DFT results

## magnesium(0001)/yttrium monosilicide (010) (CrB type)
r²SCAN+rVV10 results
work of separation W_sep: 1.36 J/m2
work of adhesion (capped at twice the metal surface energy): 1.33 J/m2
Young contact angle θY: 0 deg
vertical distance across the interface: 2.72 angstrom

## Nowotny–Juza LiCdAs
r2SCAN results
εs: 19.3

## Zr4Ta4HgAu3 (I4mm, No. 107)
r2SCAN results
lowest zone-centre optic mode frequency (negative when imaginary): 59.29 cm^-1

## GaNbF6 (R-3, No. 148), valence-band holes
r²SCAN with spin–orbit coupling results
maximum PF/τ at 300 K: 18 ×10¹⁰ W/(m K² s)
maximum PF/τ at 600 K: 31 ×10¹⁰ W/(m K² s)
maximum PF/τ at 900 K: 32 ×10¹⁰ W/(m K² s)